DFT results

Crystal & Symmetry & Method & Magnetization [T] & Spin polarization at E_F [%] \\
\hline
SnCrSe3 & #148 & r2SCAN & 0.24 & 29 \\
Pt6FeMn & #123 & r2SCAN & 0.94 & 8 \\